| formula | space group | theory | unit cell volume (Z = 2) [Å³] |
|---|---|---|---|
| TiSiO₄ | Pmc2₁, No. 26 | DFT (PBEsol) | 224.7 |